Simulation summary

[a calculation of the electrons' pair interaction (RPA screening on LDA's bands, with Morel-Anderson retardation)] Ta₄CoC₂ (Cmcm, #63): Coulomb repulsion μ* for phonons of 25 meV = 0.12